Simulation summary

Formula & Space group & Case & Functional & Remark & Result \\
\hline
Sc4Rh2Ir & No. 166 & - & r2SCAN meta-GGA & - & average Sc Bader charge 1.51 e; average Rh Bader charge -2.07 e; average Ir Bader charge -1.90 e \\
TiMn4Co10Ga5 & No. 166 & - & r2SCAN meta-GGA & - & shear modulus G 96.0 GPa; Young's modulus of elasticity 246 GPa; Poisson's ratio (μ) 0.28; ρ 8.58 g/cm3; bulk modulus 185 GPa; universal elastic anisotropy (AU) 1.5 \\
TlSnSbO6 & No. 102 & - & r2SCAN meta-GGA & - & electron eff. mass (ab plane) 0.18 m0; electron effective mass along c 0.16 m0 \\
magnesium aluminate & No. 160 & - & r2SCAN meta-GGA & - & aluminum 3p occupation number per atom 0.7; centroid of the occupied Al 3p PDOS (E_VBM = 0) -3.58 eV; oxygen 2p occupation number per atom 5.3; centroid of the occupied O 2p PDOS (E_VBM = 0) -2.34 eV \\
La6CBi2N & No. 225 & - & r2SCAN+rVV10 & - & mean atoms-in-molecules (AIM) basin volume for La 24.8 Å3; mean atoms-in-molecules (AIM) basin volume for C 17.3 Å3; mean atoms-in-molecules (AIM) basin volume for Bi 45.9 Å3; mean atoms-in-molecules (AIM) basin volume for N 14.9 Å3 \\
RuPd4Al5 & No. 123 & - & r2SCAN meta-GGA & - & V/N 14.0 A^3/atom \\
La3Pd2Sn4 & No. 12 & - & r2SCAN meta-GGA & metallic, and in good metals electrons carry most of the heat & Pugh's ductility index (B/G) 2.34; longitudinal sound velocity 3.89 km s⁻¹; vt 2.03 km s⁻¹; mean sound speed 2.27 km s⁻¹; θ_Debye 226 K; glass limit of κ_lat 0.50 W m⁻¹ K⁻¹ \\
CoRuAgCu & No. 25 & - & PBEsol+SOC & - & DOS within ~0.2 eV of EF 1.123 states/eV per atom; largest local spin magnetic moment μ_spin 1.569 Bohr magnetons; maximum absolute local orbital moment 0.140 Bohr magnetons \\
La2Rh3Ga & No. 166 & - & r2SCAN meta-GGA & - & bulk modulus 121 GPa \\
zinc aluminum selenide & No. 82 & In on the Zn site & r2SCAN with HSE06 band edges & - & unpaired-spin count for q = +1 0.00; unpaired-spin count for q = 0 1; unpaired-spin count for q = -1 0.00 \\
sphalerite-type cadmium telluride & - & As on the Te site complexed with a vacant Te site & r2SCAN meta-GGA & the host may rearrange around As_Te–v_Te(-1) & binding energy of the complex (As_Te′ + Va_Te^× ⇌ (As_Te–Va_Te)′, > 0 is attractive) 0.17 eV \\
Zr2AgAl & No. 123 & - & DFT (PBEsol) & - & DOS within ~0.2 eV of EF 0.790 states/eV per atom; mean Fermi velocity ⟨vF⟩ 3.658 10⁵ m/s; Hill shear modulus 50.13 GPa; Hill Young's modulus EH 131.2 GPa; elastic modulus C11 150.2 GPa; elastic modulus C12 88.64 GPa \\
K3Ag2PdF9 & P-3m1 & - & r2SCAN meta-GGA & - & nearest-neighbour Pd–F distance 2.00 angstrom; nearest-neighbour Ag–F distance 2.23 angstrom; nearest-neighbour K–F distance 2.77 angstrom \\
BiFeIrO6 & No. 163 & (0001)-oriented surface, outermost layer a half-occupied layer of Fe, subsurface 3 O & r2SCAN meta-GGA & - & electron work function 7.01 eV \\
ThFePN & No. 129 & - & HSE06 hybrid DFT & - & calculated E_gap 0.76 eV \\
Cr3Te2Se2 & No. 12 & spins ferromagnetic & DFT (PBEsol) & - & magnetization M 1.38 μB per atom \\
C16H12BrNO3 & No. 2 & - & r2SCAN+rVV10 shifted to the HSE06 gap & - & refractive index at 589 nm at 46° to the c axis 1.77; index of refraction at 589 nm along a principal axis tilted 39° from b 1.80; refractive index at 589 nm for light polarized at 29° to a 2.04 \\
bismuth magnesium titanate & No. 1 & - & r2SCAN meta-GGA & - & powder SHG coefficient 6.49 pm/V; maximum second-order NLO coefficient d for co-polarized fundamental and SH waves 11.0 pm/V; Miller δ 0.104 pm/V \\
Sr6CaZr(BO3)6 & No. 148 & vacant O site, site 18f at 0.01 0.26 0.19 & r2SCAN with HSE06 band edges & - & ZPL energy for hole capture by the 0 charge state 3.58 eV; Franck–Condon relaxation energy on hole trapping by the 0 charge state 1.45 eV; mean energy of the phonons coupled to hole capture by a centre of charge 0 88 meV; lower-bound Huang-Rhys factor for capture of a hole by the defect with charge 0 16.5; classical barrier height Eb for nonradiative h⁺ capture at q = 0 0.79 eV; free-to-bound emission peak (radiative hole capture, initial q = 0) 2.14 eV \\
AuSnS2 & No. 166 & - & r2SCAN+rVV10 & - & σ_abs/V for a small spherical nanoparticle in water at λ = 400–700 nm 8.4 μm²/μm³; σ_abs/V for a small spherical nanoparticle in water at λ = 700–1350 nm 6.6 μm²/μm³ \\
Ag0.5Cu0.5InTe2 & No. 122 & random mixed crystal & r2SCAN+rVV10 & - & mean nearest-neighbor Cu–Te bond distance 2.58 angstrom; mean nearest-neighbor Ag–Te bond distance 2.76 angstrom \\
La3Rh2Ir & No. 12 & - & r2SCAN meta-GGA & - & lanthanum 5d occupation number per atom 2.1; occupied La 5d band center relative to the Fermi level -2.38 eV; lanthanum 4f occupation number per atom 0.2; occupied La 4f band center relative to the Fermi level -2.02 eV; rhodium 4d occupation number per atom 8.4; occupied Rh 4d band center relative to the Fermi level -2.23 eV \\
Nb2ZnAl3 & No. 194 & - & r2SCAN meta-GGA & - & real part of the dielectric function at 633 nm 2.9; Im(ε) at 633 nm 23 \\
Cs2PoBr4Cl2 & No. 139 & - & r2SCAN+rVV10 & - & Vzz(Br) 32.1 ×10²¹ V/m²; asymmetry parameter η of the Br EFG tensor 0.02; magnitude of the Br quadrupole coupling constant 239 MHz; maximum bromine nuclear quadrupole resonance (NQR) frequency 120 MHz; Vzz(Cl) 14.2 ×10²¹ V/m²; asymmetry parameter η of the Cl EFG tensor 0.00 \\